First-principles data

r²SCAN predicts that the potassium sodium manganese iodide KNaMnI4 (I-4, tetragonal) has a unit cell volume of 713.9 Å³ and a number of atoms in the cell of 14.
HSE gives the tantalum palladium silicide TaPd3Si2 (P4/mmm, tetragonal) a volume of the conventional unit cell of 87.45 Å³ and a number of formula units Z of 1.
GGA-PBE gives NbCo3 (P63mc) a volume of the unit cell of 296.6 Å³ and a number of formula units Z of 6.
LDA predicts that AgSb (Cmcm) has a unit cell volume of 170.5 Å³ and a number of atoms in the cell of 8.